Simulation summary

Ag5SF2 (Cm) was studied in r²SCAN, where its nearest neighbours (Ag–F) equals 2.23 Å and its nearest neighbours (Ag–S) equals 2.38 Å.
K2MnSe2O6 (R-3m) was studied in r2SCAN+U, where its nearest neighbours (Se–O) equals 1.70 Å, its nearest neighbours (Mn–O) equals 2.22 Å and its nearest neighbours (K–O) equals 2.79 Å.
NbMn4Pt15 (P4/mmm) was studied in r²SCAN, where its nearest neighbours (Mn–Pt) equals 2.74 Å, its nearest neighbours (Pt–Pt) equals 2.76 Å and its nearest neighbours (Nb–Pt) equals 2.77 Å.
the potassium cadmium bromide K4CdBr6 (R-3c) was studied in r2SCAN+rVV10, where its nearest neighbours (Cd–Br) equals 2.79 Å and its nearest neighbours (K–Br) equals 3.21 Å.
Within r²SCAN, the lanthanum rhodium tin phosphide LaRh2SnP (P4/nmm) is found to have a nearest neighbours (Rh–P) of 2.30 Å, a nearest neighbours (Rh–Sn) of 2.76 Å and a nearest neighbours (La–Rh) of 3.15 Å.
the potassium mercury titanium oxide K2HgTiO4 (C2) was studied in r²SCAN, where its nearest neighbours (Ti–O) equals 1.78 Å, its nearest neighbours (Hg–O) equals 2.04 Å and its nearest neighbours (K–O) equals 2.57 Å.
the potassium titanium sulfide K2Ti2S5 (C2/c) was studied in r²SCAN, where its nearest neighbours (Ti–S) equals 2.25 Å and its nearest neighbours (K–S) equals 3.08 Å.
Within r²SCAN, MgWIr2 intermetallic (P4/mmm) is found to have a nearest neighbours (W–Ir) of 2.69 Å and a nearest neighbours (Mg–Ir) of 2.76 Å.
Within r²SCAN, Sc2Pd2Ag intermetallic (C2/c) is found to have a nearest neighbours (Pd–Pd) of 2.64 Å, a nearest neighbours (Pd–Ag) of 2.77 Å and a nearest neighbours (Sc–Pd) of 2.78 Å.
Within r2SCAN+U, the calcium vanadium oxide CaV4O8 (C2/m) is found to have a nearest neighbours (V–O) of 1.88 Å and a nearest neighbours (Ca–O) of 2.38 Å.
Within r²SCAN, Ta2La2O5Se2 (I4/mmm) is found to have a nearest neighbours (Ta–O) of 1.89 Å, a nearest neighbours (La–O) of 2.59 Å and a nearest neighbours (Ta–Se) of 2.82 Å.
Within r²SCAN, BaSrSe2O6 (R-3) is found to have a nearest neighbours (Se–O) of 1.70 Å, a nearest neighbours (Sr–O) of 2.53 Å and a nearest neighbours (Ba–O) of 2.80 Å.
Within r²SCAN, PdPb2 intermetallic (I4/mcm) is found to have a nearest neighbours (Pd–Pd) of 2.95 Å and a nearest neighbours (Pd–Pb) of 2.98 Å.
Within r²SCAN, La2IrAu3Ga4 intermetallic (P-4m2) is found to have a nearest neighbours (Au–Ga) of 2.55 Å, a nearest neighbours (Ir–Ga) of 2.55 Å and a nearest neighbours (La–Au) of 3.33 Å.
Y2Pd21Si6 (Fm-3m) was studied in r²SCAN, where its nearest neighbours (Pd–Si) equals 2.37 Å, its nearest neighbours (Pd–Pd) equals 2.67 Å and its nearest neighbours (Y–Pd) equals 2.82 Å.
Cu5MnBr12 (C2/m) was studied in r2SCAN+U+rVV10, where its nearest neighbours (Cu–Br) equals 2.43 Å and its nearest neighbours (Mn–Br) equals 2.59 Å.
Ti6Ni5Pd intermetallic (C2/m) was studied in r²SCAN, where its nearest neighbours (Ti–Ni) equals 2.48 Å and its nearest neighbours (Ti–Pd) equals 2.69 Å.
Ni8In2Se (P4/mmm) was studied in r²SCAN, where its nearest neighbours (Ni–Se) equals 2.34 Å, its nearest neighbours (Ni–Ni) equals 2.60 Å and its nearest neighbours (Ni–In) equals 2.61 Å.
Pd4CuAgAu2 (P4/mmm) was studied in r²SCAN, where its nearest neighbours (Pd–Au) equals 2.74 Å, its nearest neighbours (Pd–Cu) equals 2.74 Å and its nearest neighbours (Ag–Au) equals 2.81 Å.
Ti2CO (I4_1/amd) was studied in r²SCAN, where its nearest neighbours (Ti–C) equals 2.06 Å and its nearest neighbours (Ti–O) equals 2.14 Å.
Within r²SCAN, Ti4GeC2Sb (P-6m2) is found to have a nearest neighbours (Ti–C) of 2.14 Å, a nearest neighbours (Ti–Ge) of 2.74 Å and a nearest neighbours (Ti–Sb) of 2.88 Å.
the barium zinc iridium oxide Ba4ZnIr3O12 (R-3m) was studied in r²SCAN, where its nearest neighbours (Ir–O) equals 1.94 Å, its nearest neighbours (Zn–O) equals 2.09 Å and its nearest neighbours (Ba–O) equals 2.89 Å.
ordered Ba0.25Sr0.5Ca0.25 (Pmm2) was studied in r²SCAN, where its nearest neighbours (Sr–Ca) equals 4.17 Å and its nearest neighbours (Ba–Sr) equals 4.19 Å.
the strontium rhodium indium nitride Sr2RhInN (P4/mmm) was studied in r²SCAN, where its nearest neighbours (Rh–N) equals 1.90 Å, its nearest neighbours (Sr–N) equals 2.77 Å and its nearest neighbours (Sr–In) equals 3.36 Å.